First-principles data

| Crystal | Symmetry | Theory | Result |
|---|---|---|---|
| rhombohedral ScInGaCoO6 | #146 | DFT (PBEsol) | volume of the unit cell (hexagonal axes) 314.5 Å³; number of atoms in the cell 30 |
| orthorhombic RbCa2Cl5 | #71 | r2SCAN meta-GGA | conventional cell volume (16 atoms) 434.8 Å³ |
| tetragonal In4AlSb5 | #82 | r2SCAN0 | volume of the conventional unit cell 663.7 Å³; number of formula units Z 2; volume per atom 33.18 Å³ |
| tetragonal Li3PS4 | #121 | r2SCAN meta-GGA | unit cell volume (Z = 2) 312.6 Å³; volume per atom 19.54 Å³ |
| hexagonal Sc5W2AlB8C2 | #187 | r2SCAN+rVV10 | volume of the conventional unit cell 195.8 Å³; number of formula units Z 1 |
| tetragonal Ba2LiCu | #123 | PET-MAD-S 1.6 (machine-learned potential) | cell volume 138.9 Å³; number of atoms in the cell 4 |
| hexagonal CaAuAs | #187 | r2SCAN meta-GGA | volume of the conventional unit cell 68.21 Å³; number of formula units Z 1 |
| rhombohedral ZrHfO4 | #166 | MACE-MPA-0 (machine-learned potential) | conventional cell volume (hexagonal axes) 200.9 Å³; number of formula units Z 3; volume per atom 11.16 Å³ |
| TiP-type ZrAs | - | PET-MAD-S 1.6 (machine-learned potential) | unit-cell volume (Z = 4) 164.5 Å³ |
| trigonal B2AlAsSb2 | #156 | DFT (PBEsol) | unit-cell volume (Z = 1) 117.5 Å³; volume per atom 19.58 Å³ |
| tetragonal SmPd5Ag2 | #139 | r2SCAN meta-GGA | conventional cell volume 270.7 Å³; number of formula units Z 2 |
| tetragonal ScTiRu4AlSi | #123 | r2SCAN meta-GGA | cell volume 111.5 Å³; number of atoms in the cell 8; volume per atom 13.94 Å³ |
| rhombohedral Rb6(TeO3)TeF2 | #160 | r2SCAN meta-GGA | unit cell volume (hexagonal axes, Z = 3) 1081 Å³ |
| trigonal HgSbP | #156 | DFT (PBEsol) | unit cell volume (3 atoms) 68.82 Å³ |
| In4GaP4Bi | R3m | SevenNet-0 (machine-learned potential) | volume of the unit cell (hexagonal axes, Z = 3) 832.1 Å³ |
| monoclinic Mg2Nb2O7 | #12 | DFT (PBEsol) | cell volume 296.4 Å³; number of atoms in the cell 22 |
| PbGeS2 | P21/m | rev-vdW-DF2 | unit cell volume 189.8 Å³; number of formula units Z 2 |
| AlB2-type TaB2 | #191 | DFT (PBEsol) | unit cell volume 27.09 Å³; number of atoms in the cell 3 |
| La2RuN4 | I4/mmm | r2SCAN meta-GGA | unit cell volume 193.5 Å³; number of formula units Z 2 |
| triclinic Cd8InAl7Sb8Te8 | #1 | HSEsol | unit cell volume 1004 Å³; number of atoms in the cell 32; volume per atom 31.37 Å³ |
| trigonal TiSiC2 | #156 | MACE-MPA-0+D3(BJ) (machine-learned potential) | cell volume 139.3 Å³; number of atoms in the cell 12 |
| rhombohedral MgHgZn2Te4 | #160 | DFT (PBEsol) | volume of the conventional unit cell (hexagonal axes) 740.5 Å³; number of formula units Z 3 |
| tetragonal TaNb7Mn16Sn8 | #107 | r2SCAN meta-GGA | unit cell volume (64 atoms) 1075 Å³ |
| rhombohedral TiHfC2 | #166 | HSE06 hybrid DFT | volume of the unit cell (hexagonal axes) 135.0 Å³; number of formula units Z 3; volume per atom 11.25 Å³ |
| monoclinic TaAs2 | #12 | PET-OMat-S (machine-learned potential) | unit cell volume (Z = 4) 220.5 Å³ |
| SrPt2Zn3 | P6/mmm | PET-OMat-S (machine-learned potential) | unit cell volume (Z = 1) 113.7 Å³ |
| C15 ZrMo2 | #227 | r2SCAN meta-GGA | volume of the unit cell (24 atoms) 439.0 Å³ |
| BiAlSe3 | R3m | HSE06+D3 | volume of the unit cell (hexagonal axes) 373.2 Å³; number of formula units Z 3 |
| tetragonal ZrIn3 | #139 | PET-MAD-S 1.6 (machine-learned potential) | unit-cell volume (8 atoms) 177.1 Å³; volume per atom 22.14 Å³ |
| triclinic Cu2In2STe2Se | #1 | r2SCAN meta-GGA | unit cell volume 210.8 Å³; number of formula units Z 1 |
| orthorhombic Al3InPAsSb2 | #38 | r2SCAN meta-GGA | volume of the unit cell 426.6 Å³; number of atoms in the cell 16 |
| monoclinic Li2Ga2Se3S | #5 | WC | unit cell volume (16 atoms) 359.3 Å³ |